DFT results

Task: estimate the GGA-PBE result for ordered PbTe0.25Se0.75 (Pm-3m, #221) (uniaxial [111] strain of -3.6%, laterally clamped).
Answer: uniaxial stress, positive in tension -2.377 GPa